First-principles data

Q: What does SG4 give for K2NiF4-type Ca2SiO4?
A: The conventional cell volume is 147.8 Å³ and the number of atoms in the cell is 14.

Task: estimate the rev-vdW-DF2 result for Ba2SBr2 in R-3m.
Answer: conventional cell volume (hexagonal axes, 15 atoms) 560.8 Å³

Task: estimate the MACE-MPA-0 (machine-learned potential) result for AgCuAl2 in Pmm2.
Answer: conventional cell volume 60.37 Å³ and number of formula units Z 1

Task: estimate the HSE06 result for Ti2FeIr2CoAl2 in P-4m2.
Answer: conventional cell volume (Z = 1) 106.3 Å³

Task: estimate the r²SCAN+U result for MgNiZrO4 in P4122.
Answer: conventional cell volume (28 atoms) 326.8 Å³ and volume per atom 11.67 Å³

Task: estimate the PBEsol result for NiGe in P6/mmm.
Answer: conventional cell volume (6 atoms) 82.81 Å³

Q: What does PBEsol give for MgB4 in Pnma?
A: The conventional cell volume is 176.7 Å³ and the number of atoms in the cell is 20.

Task: estimate the optB86b-vdW result for PbAlO(BO3) in Pnma.
Answer: conventional cell volume 324.0 Å³ and number of formula units Z 4

Q: What does PET-OMat-S (machine-learned potential) give for LaNi2GaSi in I4mm?
A: The conventional cell volume (10 atoms) is 171.0 Å³ and the volume per atom is 17.10 Å³.

Q: What does MACE-MPA-0 (machine-learned potential) give for TaVMoC3 in P3m1?
A: The conventional cell volume is 61.78 Å³ and the number of formula units Z is 1.

Q: What does r2SCAN give for Y35ScMo6O72 in P1?
A: The conventional cell volume is 1530 Å³ and the number of formula units Z is 1.

Q: What does r²SCAN+rVV10 give for CrTe3 in P-31m?
A: The conventional cell volume is 244.2 Å³ and the number of atoms in the cell is 8.